Within r2SCAN, FeNiP (P-62m, hexagonal) is found to have a cell volume (9 atoms) of 101.2 Å³.
AlBN2 (P-6m2) was studied in vdW-DF2, where its cell volume V (Z = 1) equals 53.02 Å³.
Within r2SCAN, BaAg2GaGe (P4/nmm, tetragonal) is found to have a unit cell volume of 231.8 Å³ and a number of formula units Z of 2.
Within r2SCAN+D3(BJ), cyclohexaselenium (Se) is found to have a unit-cell volume (hexagonal axes) of 493.0 Å³ and a number of atoms in the cell of 18.